Simulation summary

crystal & symmetry & system & theory & remark & result \\
\hline
MgCeSn & I4/mmm & +3% biaxial strain in the (100) plane, other dimensions held & DFT-PBEsol & - & wavenumber of the lowest-lying optical phonon at the Brillouin zone centre (negative if imaginary) 57.50 cm⁻¹ \\
tetragonal LaPt₃Ge & P4mm, tetragonal & - & HISS & - & wavenumber of the lowest-lying optical phonon at the Brillouin zone centre (negative if imaginary) 65.84 cm⁻¹ \\
monoclinic RbTlSb₂S₄ & C2, monoclinic & - & DFT-HSE06 & doubtful: it relaxed to a cell whose proportions differ from the given one's by over 8% & wavenumber of the lowest-lying optical phonon at the Brillouin zone centre (negative if imaginary) 13.56 cm⁻¹ \\
orthorhombic VCrPt₄ & Pmmm, orthorhombic & -3% uniaxial strain along [010] & SevenNet-l3i5 (machine-learned potential) & - & wavenumber of the lowest-lying optical phonon at the Brillouin zone centre (negative if imaginary) 58.63 cm⁻¹ \\
Sr2AsI & R-3m & +1.5% uniaxial strain along [1-100] & DFT-HSE06 & - & wavenumber of the lowest-lying optical phonon at the Brillouin zone centre (negative if imaginary) 50.48 cm⁻¹ \\
tetragonal ZrTaW₂Ge₂ & P4mm, tetragonal & - & DFT-PBEsol & - & wavenumber of the lowest-lying optical phonon at the Brillouin zone centre (negative if imaginary) 84.14 cm⁻¹ \\
orthorhombic Ag₂HgSnS₂Se₂ & Fmm2, orthorhombic & +1.2% biaxial strain in the (001) plane & DFT-PBEsol & - & wavenumber of the lowest-lying optical phonon at the Brillouin zone centre (negative if imaginary) 19.90 cm⁻¹ \\
AlNbO4 & P21/c & - & DFT-r2SCAN & - & wavenumber of the lowest-lying optical phonon at the Brillouin zone centre (negative if imaginary) -73.96 cm⁻¹; direction-averaged optical dielectric constant 4.883; mean long-wavelength refractive index 2.210 \\
KNaBa2Br6 & R3 & -1.5% biaxial strain in the (0001) plane & DFT-r2SCAN & - & wavenumber of the lowest-lying optical phonon at the Brillouin zone centre (negative if imaginary) 38.30 cm⁻¹; direction-averaged optical dielectric constant 2.677; mean long-wavelength refractive index 1.636; birefringence (n_e − n_o) -0.004 \\
MoHgInF6 & P312 & on the lattice of MoZnInF6 & DFT-r2SCAN & - & wavenumber of the lowest-lying optical phonon at the Brillouin zone centre (negative if imaginary) -51.16 cm⁻¹ \\
tetragonal Cr₅Al & P4/mmm, tetragonal & - & DFT-r2SCAN & doubtful & wavenumber of the lowest-lying optical phonon at the Brillouin zone centre (negative if imaginary) 159.3 cm⁻¹ \\
tetragonal Cu₂InAlSe₄ & I4̄, tetragonal & +0.75% biaxial strain in the (001) plane & DFT-r2SCAN & - & wavenumber of the lowest-lying optical phonon at the Brillouin zone centre (negative if imaginary) 59.88 cm⁻¹ \\
AuIn3As2Te2 & P-4m2 & +6.75% shear strain between [110] and [001] & DFT-r2SCAN & - & wavenumber of the lowest-lying optical phonon at the Brillouin zone centre (negative if imaginary) 16.22 cm⁻¹ \\
monoclinic HfSi₂O₆ & Cm, monoclinic & - & DFT-PBEsol & - & wavenumber of the lowest-lying optical phonon at the Brillouin zone centre (negative if imaginary) 152.7 cm⁻¹; direction-averaged optical dielectric constant 4.035; mean long-wavelength refractive index 2.009 \\
1T-platinum ditelluride & - & +0.5% uniaxial strain along [11-20] & PET-OMat-S (machine-learned potential) & - & wavenumber of the lowest-lying optical phonon at the Brillouin zone centre (negative if imaginary) 108.0 cm⁻¹ \\
trigonal Hg₃SSe₂ & P3m1, trigonal & -1.6% uniaxial strain along [11-20] & DFT-PBEsol & - & wavenumber of the lowest-lying optical phonon at the Brillouin zone centre (negative if imaginary) 16.03 cm⁻¹ \\